Simulation summary

Cs3TlPu2Cl9 in C2/m; r²SCAN+rVV10; energy above hull 73 meV/atom; cohesive energy 3.83 eV/atom; states at Fermi level 0.46 per eV per atom; unenhanced Sommerfeld coefficient 16.2 mJ/(mol K²); density 4.34 g/cm³; formation energy with spin-orbit coupling -2.195 eV/atom
Gd3AsSe2 in Immm; DFT-r2SCAN; energy above hull 0.0 meV/atom; cohesive energy 5.32 eV/atom; states at Fermi level 0.45 per eV per atom; unenhanced Sommerfeld coefficient 6.36 mJ/(mol K²); density 7.81 g/cm³
tetragonal B2TeTi5 in I4/mcm, tetragonal; DFT-r2SCAN; energy above hull 47 meV/atom; cohesive energy 5.38 eV/atom; states at Fermi level 0.93 per eV per atom; unenhanced Sommerfeld coefficient 17.44 mJ/(mol K²); density 5.61 g/cm³; formation energy with spin-orbit coupling -0.617 eV/atom
orthorhombic Rh5Sc6Zn in Immm, orthorhombic; DFT-r2SCAN; energy above hull 24 meV/atom; cohesive energy 5.34 eV/atom; states at Fermi level 0.49 per eV per atom; unenhanced Sommerfeld coefficient 13.9 mJ/(mol K²); density 6.98 g/cm³